DFT results

| Formula | Symmetry | System | Theory | Remark | Result |
|---|---|---|---|---|---|
| amorphous Ge30S50Se20 | - | - | r2SCAN+rVV10 | a learned potential made the glass; this method failed its lab check; its conductivities tend to be low | Allen-Feldman thermal conductivity (100 K) 0.145 W/(m K); Allen-Feldman thermal conductivity (150 K) 0.161 W/(m K); Allen-Feldman thermal conductivity (200 K) 0.170 W/(m K); Allen-Feldman thermal conductivity (250 K) 0.175 W/(m K); Allen-Feldman thermal conductivity (400 K) 0.181 W/(m K); Allen-Feldman thermal conductivity (500 K) 0.183 W/(m K) |
| α-AlLi5O4 | - | H interstitial (H_i), in the growth regime where the defect forms most readily | r2SCAN with HSE06 band edges | - | formation energy with Fermi level at valence band top (charge +1) -1.85 eV; formation energy with Fermi level at valence band top (charge 0) 3.27 eV; formation energy with Fermi level at valence band top (charge -1) 6.40 eV |
| CoCuGe4La2 | Amm2 | - | r2SCAN | - | log moment slope with log volume 6.19; hydrostatic bulk modulus 89.8 GPa |
| NaTi5O4 | R3m | - | r2SCAN+rVV10 | - | energy of formation -2.3 eV/atom |
| Cl2F2HgRb2 | I4/mmm | - | r2SCAN+rVV10 | - | computed band gap 2.6 eV |
| TiCrC2 | R3m | - | SevenNet-0 (machine-learned potential) | - | lowest optical phonon at the zone centre (negative if imaginary) 115.4 cm⁻¹ |
| Rb3PuBr6 | P21/c | - | r2SCAN+rVV10 | - | net moment 0.5 μB/atom |
| Ba4OP2 | Cmce | - | r2SCAN | without LO-TO splitting | top optical phonon 385 cm-1 |
| R-phase NiTi | P-3 | - | r2SCAN | - | mean Bader charge (Ti) 1.29 e; mean Bader charge (Ni) -1.29 e |
| B2O5SrZn | C2 | - | r2SCAN | - | static permittivity 8 |
| LaGa2Sn2 | Cmcm | - | r2SCAN | - | electrons per atom (filled shells, La 5d) 2.4; band centre from the Fermi level (filled shells, La 5d) -2.59 eV; electrons per atom (filled shells, La 4f) 0.2; band centre from the Fermi level (filled shells, La 4f) -1.38 eV; electrons per atom (filled shells, Ga 4s) 1.2; band centre from the Fermi level (filled shells, Ga 4s) -5.87 eV |
| CsK2O8P2Sc | P-3m1 | - | r2SCAN | - | energy above hull 0.0 meV/atom; cohesive energy 5.35 eV/atom; density 3.59 g/cm³ |
| CsF6Ni2 | Fd-3m | - | r2SCAN+U | - | field gradient Vzz (Ni) -0.19 ×10²¹ V/m²; field gradient's asymmetry (Ni) 0.02; quadrupole coupling size (Ni) 0.748 MHz; highest NQR line (Ni) 0.374 MHz; field gradient Vzz (F) 15.1 ×10²¹ V/m² |
| Al3Cu2NiSc3 | P-62m | - | PBEsol+DMFT | - | largest lasting moment of a d shell in the paramagnet 0.029 μB; largest instantaneous moment of a d shell 0.947 μB; mass enhancement of the quasiparticles 1.020 |
| Ir2ZnZr | P4/mmm | +1.5% (110) biaxial strain | PBEsol | - | volume 16 Å³/atom |
| Hf7O16Ti | P1 | - | r2SCAN | signs depend on the cell's orientation | ions' part of the Pockels coefficient (r32) 8.12 pm/V; ions' part of the Pockels coefficient (r31) -5.18 pm/V; ions' part of the Pockels coefficient (r62) 4.19 pm/V; ions' part of the Pockels coefficient (r21) 2.97 pm/V; ions' part of the Pockels coefficient (r11) 2.85 pm/V; ions' part of the Pockels coefficient (r61) -2.07 pm/V |
| Ca5Au2Sb5 | C2/m | - | r2SCAN+rVV10 | - | reflectance (450 nm) 47 %; reflectance (550 nm) 44 %; reflectance (633 nm) 40 %; reflectance (650 nm) 41 % |
| CdF12Rb2Zn3 | R-3m | - | r2SCAN | - | energy of formation -2.4 eV/atom |
| MgO4ZnZr | Imma | - | r2SCAN | - | rms displacement along one axis at 0 K (Mg) 0.050 Å; rms displacement along one axis at 0 K (Zn) 0.042 Å; rms displacement along one axis at 0 K (Zr) 0.034 Å; rms displacement along one axis at 0 K (O) 0.053 Å |
| Na2Rb2SSe | P4mm | - | r2SCAN+rVV10 shifted to the HSE06 gap | - | onset of direct absorption at 1 per μm 3.26 eV; computed onset above band gap 0.09 eV; onset of direct absorption at 10 per μm 4.23 eV; direct absorption at 589 nm 0.00 per μm; efficiency of an ideal solar cell 0.5 μm thick by direct absorption 2.4 % |
| CuGaMg2Se4 | I-42m | - | r2SCAN + spin-orbit coupling | - | undoped Seebeck coefficient with scattering by density of states (900 K) -729 μV/K |
| Er3CuSiS7 | P63 | - | r2SCAN | signs depend on the cell's orientation | Pockels coefficient (r33) -1.35 pm/V; Pockels coefficient (r13) 0.92 pm/V; Pockels coefficient (r51) 0.10 pm/V; Pockels coefficient (r41) -0.01 pm/V |
| AsTeTh | P4/nmm | (001) slab | r2SCAN | - | surface energy 0.3 J/m2 |
| Ba4FSb2 | I4/mmm | - | r2SCAN+rVV10 | - | colour CIELAB (L*) 66; colour CIELAB (a*) -9; colour CIELAB (b*) 0.00; colour CIELAB (C*) 9 |